DFT results

Within r²SCAN, HgCdBi2 [P212121] is found to have a mass density of 9.34 g/cc, a signed distance to the hull of all other phases (positive above) of 49 meV per atom, a cohesion energy of 1.48 eV/atom and an electronic DOS g(EF) of 0.042 per eV per atom.
AcPdBi [P63mc] was studied in r²SCAN, where its mass density equals 10.43 g/cc, its signed distance to the hull of all other phases (positive above) equals -53 meV per atom, its cohesion energy equals 4.33 eV/atom and its electronic DOS g(EF) equals 0.08 per eV per atom.
Within r²SCAN, CuCrF₆ [R3̄, no. 148] is found to have a mass density of 4.30 g/cc, a signed distance to the hull of all other phases (positive above) of -38 meV per atom and a cohesion energy of 4.00 eV/atom.
Within r2SCAN+U, CsCrO₂ [C2/m, no. 12] is found to have a mass density of 3.93 g/cc.
NiSi2P3 [Imm2] was studied in PBE, where its mass density equals 3.29 g/cc, its signed distance to the hull of all other phases (positive above) equals 4 meV per atom, its cohesion energy equals 4.34 eV/atom and its electronic DOS g(EF) equals 0.23 per eV per atom.
Within r2SCAN+rVV10, Hg₃SnF₆ [C2/m, no. 12] is found to have a mass density of 8.13 g/cc, a signed distance to the hull of all other phases (positive above) of -20 meV per atom and a cohesion energy of 3.06 eV/atom.
Experiment gives NaLiSO4 (hexagonal, P31c) a density of 2.54 g/cm³. NaLiSO₄ [I4̄, no. 82] was studied in r²SCAN, where its mass density equals 2.52 g/cc, its signed distance to the hull of all other phases (positive above) equals 24 meV per atom and its cohesion energy equals 4.41 eV/atom.
Within PBEsol, CaPtSi [P-6m2] is found to have a mass density of 7.10 g/cc and an electronic DOS g(EF) of 0.63 per eV per atom.
Within r²SCAN, ScTiNi₂C₄ [P4mm, no. 99] is found to have a mass density of 5.51 g/cc, a signed distance to the hull of all other phases (positive above) of 158 meV per atom, a cohesion energy of 6.34 eV/atom and an electronic DOS g(EF) of 0.44 per eV per atom.
PaCI [Pmmn, no. 59] was studied in r2SCAN+rVV10, where its mass density equals 7.21 g/cc, its signed distance to the hull of all other phases (positive above) equals 66 meV per atom and its cohesion energy equals 6.16 eV/atom.
PbMn₂ThO₆ [Pmc2₁, no. 26] was studied in PBE+U, where its mass density equals 8.36 g/cc and its electronic DOS g(EF) equals 0.14 per eV per atom.
Within r²SCAN, Cs₃AlF₆ [R3̄, no. 148] is found to have a mass density of 4.51 g/cc and a cohesion energy of 4.50 eV/atom.
Within r²SCAN, CdZn₂Sb₂ [P3̄m1, no. 164] is found to have a mass density of 6.696 g/cc, a mean NN distance of 2.796 Å, a length of lattice vector a of 4.326 Å, a c lattice constant of 7.448 Å and an avg. NN distance at the Cd site (6 neighbors) of 3.080 Å.
PdAsS [Pca2₁, no. 29] was studied in r²SCAN, where its mass density equals 6.59 g/cc, its signed distance to the hull of all other phases (positive above) equals 12 meV per atom, its cohesion energy equals 3.71 eV/atom and its electronic DOS g(EF) equals 0.53 per eV per atom.
Within r²SCAN, Cs₂NaFe₃O₆ [C2, no. 5] is found to have a mass density of 4.56 g/cc and a cohesion energy of 4.55 eV/atom.
P₄O₉ [R3m, no. 160] was studied in r2SCAN+D4, where its mass density equals 1.42 g/cc.